First-principles data

compound	symmetry	expt.	method	formation energy [eV/atom]
rock-salt LaSe	Fm-3m	formation enthalpy -405 kJ/mol (cubic, 298 K)	vdW-DF3-opt2	-2.04
Ta3Ru2CN4	P3m1	-	PET-OMat-S (machine-learned potential)	-0.33
Sb(SO4)F3	P2_12_12_1	-	HSE06+D3	-1.68
Hg3InAsSCl4	P6_3mc	-	r²SCAN+rVV10	-0.80
Bi2CuSbO6	P2_1/c	-	r²SCAN	-1.22
KNpGeBr6	P-31c	-	r²SCAN+U	-1.50
spinel Cu2GeO4	I41/amd	-	r²SCAN+U+rVV10	-1.27
SnGeSSe3	P3m1	-	rVV10	-0.22
SrGa2AsPO7	R3	-	r²SCAN	-2.14
NbNiAl	Imma	-	r²SCAN	-0.50
W2Mo2Si7Ge	I4mm	-	AM05	-0.52
D022 TaAl3	I4/mmm	formation enthalpy -95.3 kJ/mol, or -0.247 eV/atom (298 K, Knudsen effusion mass spectrometry)	AM05	-0.32